Computed values

r2SCAN+rVV10 run on Tl₅Te₂Cl (space group I4/mcm, #140) finished: ΔEf = -0.6 eV/atom; vs measured: formation enthalpy = -377.1 kJ/mol (298 K, EMF)
DFT-LDA run on ScGeIO₆ (space group P312, #149) (remark: doubtful: it includes the strain energy of another functional's geometry) finished: ΔEf = -1.6 eV/atom
PET-OMat-S (machine-learned potential) run on NdPd₂Ge₂ (space group I4/mmm, #139) finished: ΔEf = -0.8 eV/atom
TM run on MgZn₆O₇ (space group Imm2, #44) (remark: doubtful: it includes the strain energy of another functional's geometry) finished: ΔEf = -1.6 eV/atom
vdW-DF3-opt2 run on InAl₂NAs₂ (space group P3m1, #156) finished: ΔEf = -0.4 eV/atom
DFT (r2SCAN) run on ZnCN₂ (space group R3̄m, #166) finished: ΔEf = -0.1 eV/atom
DFT (r2SCAN) run on alpha-Nb₂C (space group Pnma, #62) finished: ΔEf = -0.6 eV/atom; vs measured: Nb2C (phase not stated): formation enthalpy = -186.3 kJ/mol (298 K)
DFT (r2SCAN) run on In₂Ga₃As₂P₃ (space group Imm2, #44) finished: ΔEf = -0.4 eV/atom
DFT (r2SCAN) run on AgBS₄O₁₄ (space group P2₁/c, #14) finished: ΔEf = -1.3 eV/atom
DFT (r2SCAN) run on In₄GaAs₃Bi₂ (space group Imm2, #44) finished: ΔEf = 0.0 eV/atom
DFT (r2SCAN) run on MgInSn2 (space group Cmcm) finished: ΔEf = 0.0 eV/atom
DFT (r2SCAN) run on HfNiB₃ (space group Cmcm, #63) finished: ΔEf = -0.6 eV/atom
PET-MAD-S 1.6 (machine-learned potential) run on IrCu₃Al₃ (space group R3m, #160) finished: ΔEf = -0.1 eV/atom
TM run on Hf₈Ni₄As₃P (space group Cm, #8) (remark: doubtful: it includes the strain energy of another functional's geometry) finished: ΔEf = -0.9 eV/atom
mBEEF run on Ba3SiO5 (space group I4/mcm) finished: ΔEf = -3.2 eV/atom
DFT-LDA run on famatinite-type In₃GaAs₄ finished: ΔEf = -0.2 eV/atom
DFT (PBEsol) run on SnSi₃Te₈ (space group C2, #5) finished: ΔEf = 0.0 eV/atom
revTPSS run on SrB₆ (space group Pm3̄m, #221) finished: ΔEf = -0.5 eV/atom; vs measured: formation enthalpy = -50.4 kcal/mol (298 K)
vdW-DF-cx run on LaRhP (space group I4₁md, #109) (remark: doubtful: it includes the strain energy of another functional's geometry) finished: ΔEf = -1.3 eV/atom
DFT (r2SCAN) run on ZrNb (space group Pmmn) finished: ΔEf = 0.1 eV/atom
DFT (r2SCAN) run on Ra₂ScTaO₆ (space group Fm3̄m, #225) finished: ΔEf = -3.4 eV/atom
DFT (r2SCAN) run on SrCu₂In₃ (space group P6/mmm, #191) finished: ΔEf = -0.2 eV/atom
DFT (r2SCAN) run on Ti₃Ru₆AlSi₂ (space group Immm, #71) finished: ΔEf = -0.9 eV/atom
DFT (PBEsol) run on Au₅Zn₃ (space group P4/mmm, #123) finished: ΔEf = -0.2 eV/atom
DFT (r2SCAN) run on LaNi₄In (space group Cmmm, #65) finished: ΔEf = -0.3 eV/atom
r2SCAN+U+rVV10 run on CdMn₃Br₈ (space group R3̄m, #166) finished: ΔEf = -1.2 eV/atom
MACE-MPA-0 (machine-learned potential) run on BaCuSO (space group Pmmm, #47) finished: ΔEf = -1.2 eV/atom
RPA@r2SCAN run on AgRu (space group R-3m) (remark: doubtful: it includes the strain energy of another functional's geometry) finished: ΔEf = 0.5 eV/atom
DFT (r2SCAN) run on Y₃ScSn₂C (space group Immm, #71) finished: ΔEf = -0.9 eV/atom
DFT (r2SCAN) run on La₂Sn₀.₅Zr₁.₅O₇ (space group Fd3̄m, #227), chemically disordered alloy finished: ΔEf = -3.6 eV/atom
DFT (r2SCAN) run on Ca₂RhTiO₆ (space group P2₁/c, #14) finished: ΔEf = -2.7 eV/atom
DFT (PBEsol) run on SrCaIn4O8 (space group F-43m) finished: ΔEf = -2.0 eV/atom